Computed values

Within HSE06 hybrid DFT, a neutral Mg vacancy (12-fold site) in SrMg6Au4 [P-6m2] (33-atom cell, from the pure elements) (remark: doubtful: it includes the strain energy of another functional's geometry) is found to have a formation energy of 1.23 eV.
CaPaCl$_{6}$ [#148] was studied in r2SCAN+rVV10, where its electron effective mass equals 6.60 electron masses.
TiSnTe2 [R-3m] was studied in r2SCAN+rVV10, where its nearest neighbours (Ti–Te) equals 2.74 Å and its nearest neighbours (Sn–Te) equals 3.14 Å.
VMnIrPt [#47] was studied in r2SCAN meta-GGA (remark: doubtful), where its density of states within about 0.2 eV of the Fermi level equals 0.832 states/eV per atom, its mean Fermi velocity equals 3.208 10⁵ m/s, its spin polarisation near the Fermi level equals -25.32 %, its shear modulus (Hill average) equals 111.6 GPa, its Young's modulus (Hill average) equals 282.7 GPa and its largest spin moment on one atom equals 3.644 μB.
Within r2SCAN and r2SCAN+rVV10, TlHoS$_{2}$ [#166] is found to have a static dielectric constant of 21.9.
Within DFT-LDA, Mg2Zn2SnWO8 [C2/m] (remark: doubtful: it includes the strain energy of another functional's geometry) is found to have a formation energy of -2.24 eV per atom.
Within r2SCAN+SOC, electrons in Ga4As3N [P-43m] (remark: The undoped crystal's own electrons and holes change the coefficient by 10 μV/K or more up to 10²⁰ per cm³ at 300 K, up to 10²⁰ at 600 K and up to 10²⁰ at 900 K, and the second set's often at heavier doping and lower temperature too. Those values, of which some even have their sign reversed, hang on the overlap, and on giving electrons and holes the same relaxation time. r2SCAN can close a real gap. HSE06 gives these bands no gap) is found to have a Seebeck coefficient at 900 K (doping 1e+18 per cm³) of 30 μV/K, a Seebeck coefficient at 900 K (doping 1e+19 per cm³) of 27 μV/K and a Seebeck coefficient at 900 K (doping 1e+20 per cm³) of -2 μV/K.
Within r2SCAN+U, Mg$_{30}$SnVO$_{32}$ [#123] is found to have an energy above hull of 76 meV/atom, a density of 3.81 g/cm³ and a formation energy with spin-orbit coupling of -2.904 eV/atom.
Ti$_{5}$P$_{3}$ [#62] was studied in DFT (PBEsol), where its plasma energy equals 1.8 eV, its root mean square Fermi speed equals 0.17 ×10⁶ m/s, its states of both spins at Fermi level equals 0.61 per eV per atom, its electron phonon coupling lambda equals 0.56, its transport electron phonon coupling equals 0.55 and its phonon energy below which half of the transport coupling lies equals 21 meV.
Within HSE06 hybrid DFT, YZn$_{5}$Sb [#123] (remark: without LO-TO splitting) is found to have a highest zone-center phonon of 188 cm⁻¹.
A S atom occupying a Zr site in a-Zr$_{0.3333}$O$_{0.6667}$ (mean of the individual site values) was studied in HSE06 hybrid DFT (remark: this method missed its lab check; a learned potential made the glass; often inside a band), where its vertical level above valence band (charge +1 to +2) equals 0.02 eV and its vertical level below conduction band (charge +1 to +2) equals 5.19 eV.
Within r2SCAN+SOC, NaAcF$_{4}$ [#123] is found to have a valence spin splitting of 0.00 meV, a valence spin splitting coefficient α of 0.00 eV Å, a conduction spin splitting of 0.00 meV and a conduction spin splitting coefficient α of 0.00 eV Å.
Within r2SCAN meta-GGA, ordered Ba$_{0.5}$Sr$_{1.5}$Si [#26] is found to have an elastic constant (C44) of 17.1 GPa, an elastic constant (C55) of 24.1 GPa and an elastic constant (C66) of 16.4 GPa.
SrZn [#194] was studied in r2SCAN+rVV10, where its colour CIELAB (L*) equals 86, its colour CIELAB (a*) equals 2, its colour CIELAB (b*) equals 6 and its colour CIELAB (C*) equals 6.
RbCaCl$_{3}$ [#127] was studied in DFT (PBEsol) (remark: doubtful), where its hole mass (harmonic mean over directions) equals 1.664 m_e.
Within r2SCAN+rVV10, LaRhIn$_{2}$ [#63] is found to have a bulk modulus of 86 GPa.